Simulation summary

Ti3W [Immm] by r²SCAN+D3(BJ)-ATM -> conventional cell volume 132.1 Å³, number of atoms in the cell 8, volume per atom 16.51 Å³
RuCuSn [P4/nmm] by HSE06 -> conventional cell volume 92.25 Å³, number of formula units Z 2
MgZn4S3Te2 [I-4m2] by r²SCAN -> conventional cell volume 473.9 Å³, number of formula units Z 2
SrHN [I4mm] by r²SCAN -> conventional cell volume (6 atoms) 85.89 Å³, volume per atom 14.31 Å³
Sc2Ti3N4 [P-3m1] by PBEsol -> conventional cell volume 98.81 Å³, number of formula units Z 1
NaIrTe2 [P63/mmc] by PBE0 -> conventional cell volume (8 atoms) 207.8 Å³
ZnNpF6·3H2O [C2/c] by r²SCAN -> conventional cell volume (68 atoms) 661.6 Å³
InB2N2Sb [P3m1] by LDA -> conventional cell volume (Z = 1) 82.95 Å³, volume per atom 13.82 Å³